According to DFT (r2SCAN), BaAg2Pb2 (I4/mmm) has a cell volume of 290.1 Å³ and a number of atoms in the cell of 10. According to hybrid DFT (HSE06), low-temperature trivanadium pentoxide has a cell volume of 327.0 Å³, a number of formula units Z of 4 and a volume per atom of 10.22 Å³. At the r²SCAN+U level, KPuF4 (P4/mmm) shows a cell volume (6 atoms) of 99.48 Å³. At the DFT (r2SCAN) level, Li3CrMnP2 (Pmm2) shows a cell volume (7 atoms) of 101.1 Å³. According to DFT (r2SCAN), Rb3Sr2CeO6 (C2/m) has a cell volume (24 atoms) of 455.8 Å³. According to DFT (r2SCAN), Mg3NF3 (Pm-3m) has a cell volume of 74.41 Å³, a number of formula units Z of 1 and a volume per atom of 10.63 Å³. At the DFT (PBEsol) level, KAg3TiSe4 (P-43m) shows a cell volume of 249.8 Å³ and a number of formula units Z of 1. According to DFT (LDA), Ag2In2SSe3 (C2) has a cell volume of 411.9 Å³, a number of atoms in the cell of 16 and a volume per atom of 25.74 Å³. According to DFT (r2SCAN), Mg2LaPt2 (Fmmm) has a cell volume of 422.6 Å³ and a number of formula units Z of 4. According to r²SCAN+rVV10, SrSnN2 (R-3m) has a cell volume (hexagonal axes, Z = 3) of 171.7 Å³. According to DFT (PBEsol), β-mercury sulfide (F-43m) has a cell volume (8 atoms) of 204.2 Å³. At the rigid-ion Morse (force field) level, MgZnO2 (Cmmm) shows a cell volume of 198.1 Å³ and a number of formula units Z of 4. According to SevenNet-l3i5 (machine-learned potential), Hf3ScP4 (P3m1) has a cell volume of 146.3 Å³ and a number of formula units Z of 1. At the r²SCAN+D3(BJ) level, ZrMoN2 (Pmmn) shows a cell volume of 87.09 Å³ and a number of formula units Z of 2. At the DFT (r2SCAN) level, VAl28 (I-43m) shows a cell volume of 942.5 Å³ and a number of atoms in the cell of 58. At the DFT (r2SCAN) level, AgCoO2 (R-3m) shows a cell volume (hexagonal axes) of 130.5 Å³ and a number of formula units Z of 3.